Simulation summary

- cubic ZnPd (P213): DFT-HSE06 cell volume V 117.0 Å³, number of formula units Z 4, volume per atom 14.63 Å³
- hexagonal W2NbZrN4 (P-6m2): DFT-r2SCAN volume of the unit cell (8 atoms) 85.40 Å³, volume per atom 10.67 Å³
- triclinic PtTiSeSTe2 (P1): r2SCAN+rVV10 volume of the unit cell (12 atoms) 283.5 Å³, volume per atom 23.62 Å³
- wurtzite CdSe (P63mc): DFT-r2SCAN volume of the conventional unit cell (Z = 2) 115.7 Å³, volume per atom 28.93 Å³
- triclinic C10H6S2 (P-1): r2SCAN+D3(BJ) cell volume 399.6 Å³, number of atoms in the cell 36
- rhombohedral Pb2BaI6 (R-3m): optB88-vdW cell volume (hexagonal axes, Z = 3) 1239 Å³, volume per atom 45.88 Å³
- orthorhombic Zn3Hg2SeTe4 (Imm2): revPBE+D3 unit cell volume (20 atoms) 586.2 Å³, volume per atom 29.31 Å³
- orthorhombic InPb2N (Cmcm): DFT (LDA) unit-cell volume (Z = 4) 354.0 Å³
- orthorhombic GaInSc2N4 (Cmmm): WC unit cell volume 179.0 Å³, number of atoms in the cell 16
- CsBr (R3m): PET-OMAD-S (machine-learned potential) cell volume V (hexagonal axes) 552.9 Å³, number of atoms in the cell 12
- hexagonal Ta5Si3N (P63/mcm): DFT-r2SCAN cell volume (Z = 2) 257.0 Å³
- orthorhombic Pb3GeSn2S2Se4 (Amm2): rev-vdW-DF2 conventional cell volume (24 atoms) 643.1 Å³, volume per atom 26.80 Å³
- MAX-phase SnHf2N: DFT-r2SCAN unit cell volume (Z = 2) 132.8 Å³, volume per atom 16.60 Å³
- triclinic N2S4O4 (P1): PBE+D3 unit cell volume 171.5 Å³, number of formula units Z 1
- C7H8N2O2 (P-1): r2SCAN+D3(BJ) cell volume V 350.9 Å³, number of formula units Z 2
- orthorhombic GaInSeTe (Pbcm): DFT-PBEsol cell volume V 421.4 Å³, number of formula units Z 4
- LiTi2Te4 (Fd-3m): DFT-PBE volume of the unit cell 1552 Å³, number of formula units Z 8
- hexagonal Ti5Ge (P63/mmc): DFT-r2SCAN cell volume (Z = 2) 199.9 Å³
- orthorhombic Pt3RhEu4 (Pmm2): DFT-r2SCAN unit cell volume (8 atoms) 191.0 Å³
- orthorhombic Nb4N3 (Cmmm): r2SCAN-L unit cell volume (14 atoms) 167.5 Å³
- tetragonal Pd3NbMg2 (P4/mmm): PET-OMat-S (machine-learned potential) conventional cell volume (Z = 1) 97.31 Å³, volume per atom 16.22 Å³
- LiO8 (C2/m): rev-vdW-DF2 unit cell volume (18 atoms) 186.3 Å³
- tetragonal Al2GaPAs2 (I-4m2): GFN1-xTB (tight binding) unit cell volume 265.9 Å³, number of formula units Z 2
- tetragonal HfSc2Si (P-4): DFT-r2SCAN volume of the conventional unit cell 663.7 Å³, number of formula units Z 8, volume per atom 20.74 Å³
- PtAsP (P213): DFT-r2SCAN conventional cell volume (12 atoms) 201.8 Å³
- HfFeSn (Cmcm): DFT-r2SCAN volume of the unit cell 215.3 Å³, number of formula units Z 4
- FeCo3Ni2 (P3m1): SevenNet-0 (machine-learned potential) unit-cell volume (6 atoms) 62.26 Å³, volume per atom 10.38 Å³
- cubic CdZn3Te4 (P-43m): Stillinger-Weber (force field) cell volume V 237.5 Å³, number of formula units Z 1
- monoclinic GaIn2ScCa2O8 (P21/m): DFT-HSE06 unit cell volume 329.0 Å³, number of atoms in the cell 28
- trigonal Ti2VHfS8 (P3m1): rVV10 unit-cell volume 239.6 Å³, number of atoms in the cell 12
- orthorhombic Sn2SSe (Pmm2): DFT-PBEsol volume of the unit cell 101.0 Å³, number of formula units Z 1
- triclinic C10HgMn2O10 (P-1): r2SCAN+rVV10 cell volume (Z = 1) 338.9 Å³